Computed values

As measured, AlAs (F-43m) has a shear modulus of 44 GPa, a Young's modulus of 116 GPa and a Poisson's ratio of 0.27. As measured, AlAs (cubic, F-43m) has a bulk modulus of 78 GPa. As measured, AlAs (zincblende, F-43m) has a density of 3.76 g/cm³ (calculated from lattice parameter). At the r2SCAN meta-GGA level, wurtzite AlAs in P6₃mc shows a shear modulus of 43.6 GPa, a Young's modulus of 110 GPa, a Poisson ratio of 0.26, a density of 3.70 g/cm³, a hydrostatic bulk modulus of 75.8 GPa and a universal anisotropy index of 0.21.

According to r2SCAN+rVV10, TiTeS in P3m1 has a shear modulus of 22 GPa and a Young's modulus of 53 GPa.

At the r2SCAN meta-GGA level, Nb₃Al₂C in P4₁32 shows a shear modulus of 124 GPa and a Young's modulus of 308 GPa.

At the r2SCAN+rVV10 level, In₇As₅S₃ in Cm shows a shear modulus of 18 GPa and a Young's modulus of 47 GPa.

At the r2SCAN+rVV10 level, C₈H₁₆Cl₂S₂Se in C2/c shows a shear modulus of 7.0 GPa, a Young's modulus of 17.9 GPa, a Poisson ratio of 0.28, a density of 1.83 g/cm³, a hydrostatic bulk modulus of 13.7 GPa and a universal anisotropy index of 0.71.

According to r2SCAN meta-GGA, LaAu2Ge2 in I4/mmm has a shear modulus of 37.6 GPa, a Young's modulus of 100 GPa, a Poisson ratio of 0.33, a density of 10.7 g/cm³, a hydrostatic bulk modulus of 99.4 GPa and a universal anisotropy index of 0.50.

According to r2SCAN+rVV10, Cu₃AsTe₄ in I4̄2m has a shear modulus of 22.1 GPa and a Young's modulus of 59 GPa.

At the r2SCAN meta-GGA level, Zr4PdAu in P4/mmm shows a shear modulus of 47.3 GPa, a Young's modulus of 126 GPa, a Poisson ratio of 0.34, a density of 8.98 g/cm³, a hydrostatic bulk modulus of 128 GPa and a universal anisotropy index of 1.2.

At the r2SCAN meta-GGA level, Zr3Cu in P4/mmm shows a shear modulus of 43.6 GPa, a Young's modulus of 115 GPa, a Poisson ratio of 0.32, a density of 6.91 g/cm³, a hydrostatic bulk modulus of 106 GPa and a universal anisotropy index of 0.71.

At the r2SCAN meta-GGA level, Sc₄Co₃Al₁₆ in P4/mmm shows a shear modulus of 72.8 GPa, a Young's modulus of 178 GPa, a Poisson ratio of 0.22, a density of 3.52 g/cm³, a hydrostatic bulk modulus of 106 GPa and a universal anisotropy index of 0.18.

At the r2SCAN meta-GGA level, ScHfRhGa in P4mm shows a shear modulus of 43.0 GPa, a Young's modulus of 115 GPa, a Poisson ratio of 0.34, a density of 9.26 g/cm³, a hydrostatic bulk modulus of 118 GPa and a universal anisotropy index of 0.75.

According to r2SCAN meta-GGA, TiFeAs₂ in P3̄m1 has a shear modulus of 25 GPa and a Young's modulus of 68 GPa.

At the r2SCAN meta-GGA level, Dy₂Ru₂BeSi₃ in Amm2 shows a shear modulus of 74 GPa and a Young's modulus of 186 GPa.

At the r2SCAN+rVV10 level, In₂TeS₂ in Cc shows a shear modulus of 12 GPa and a Young's modulus of 32 GPa.

According to r2SCAN meta-GGA, K₃Nb₈O₂₁ in P6₃/mcm has a shear modulus of 58 GPa and a Young's modulus of 149 GPa.

At the r2SCAN+rVV10 level, K₃GdI₆ in C2 shows a shear modulus of 4 GPa and a Young's modulus of 11 GPa.